DFT results

Crystal	Symmetry	Functional	Result
C4H10Cl2S2Zn	P2_1/c, no. 14	r²SCAN+rVV10	unit cell volume 916.6 Å³; number of formula units Z 4
Cu12Ni5Sr2	R-3m, no. 166	r²SCAN	unit cell volume (hexagonal axes, 57 atoms) 776.3 Å³